Simulation summary

Cs2La2HfS6 (space group #12) by r²SCAN with spin–orbit coupling => SOC-induced valence-band spin splitting 0.00 meV, k-linear spin-splitting coefficient of the valence band 0.00 eV Å, CB spin splitting 0.00 meV, CB spin-splitting coefficient α 0.00 eV Å
Rb3TaTe2S2 (space group Fmm2) by r²SCAN with spin–orbit coupling => SOC-induced valence-band spin splitting 13 meV, k-linear spin-splitting coefficient of the valence band 0.07 eV Å, CB spin splitting 10 meV, CB spin-splitting coefficient α 0.24 eV Å
Sr2Cu2TeSF2 (space group P4mm) by r²SCAN with spin–orbit coupling => SOC-induced valence-band spin splitting 0.00 meV, k-linear spin-splitting coefficient of the valence band 0.07 eV Å, CB spin splitting 0.00 meV
Ca4SiN4 (space group #14) by r²SCAN with spin–orbit coupling => SOC-induced valence-band spin splitting 0.00 meV, k-linear spin-splitting coefficient of the valence band 0.00 eV Å, CB spin splitting 0.00 meV, CB spin-splitting coefficient α 0.00 eV Å
(C6H8N2)(C6Br2F4) (space group P-1) by r²SCAN with spin–orbit coupling => SOC-induced valence-band spin splitting 0.00 meV, k-linear spin-splitting coefficient of the valence band 0.00 eV Å, CB spin splitting 0.00 meV, CB spin-splitting coefficient α 0.00 eV Å
Bi3GaTe6 (space group #36) by r²SCAN with spin–orbit coupling => SOC-induced valence-band spin splitting 31 meV, k-linear spin-splitting coefficient of the valence band 1.2 eV Å, CB spin splitting 58 meV
BaUSi2O8 (space group #63) by r²SCAN with spin–orbit coupling => SOC-induced valence-band spin splitting 0.00 meV, k-linear spin-splitting coefficient of the valence band 0.00 eV Å, CB spin splitting 0.00 meV, CB spin-splitting coefficient α 0.00 eV Å
Pd2S3 (space group #59) by r²SCAN with spin–orbit coupling => SOC-induced valence-band spin splitting 0.00 meV, k-linear spin-splitting coefficient of the valence band 0.00 eV Å, CB spin splitting 0.00 meV, CB spin-splitting coefficient α 0.00 eV Å
C13H14Cl2N2Pb (space group P21/m) by r²SCAN with spin–orbit coupling => SOC-induced valence-band spin splitting 0.00 meV, k-linear spin-splitting coefficient of the valence band 0.00 eV Å, CB spin splitting 0.00 meV, CB spin-splitting coefficient α 0.00 eV Å
KScGeBr6 (space group #163) by r²SCAN with spin–orbit coupling => SOC-induced valence-band spin splitting 0.00 meV, k-linear spin-splitting coefficient of the valence band 0.00 eV Å, CB spin splitting 0.00 meV, CB spin-splitting coefficient α 0.00 eV Å
C14H16O2Pd (space group #20) by r²SCAN with spin–orbit coupling => SOC-induced valence-band spin splitting 2 meV, CB spin splitting 0.00 meV
Tl2Sr3Br8 (space group #12) by r²SCAN with spin–orbit coupling => SOC-induced valence-band spin splitting 0.00 meV, k-linear spin-splitting coefficient of the valence band 0.00 eV Å, CB spin splitting 0.00 meV, CB spin-splitting coefficient α 0.00 eV Å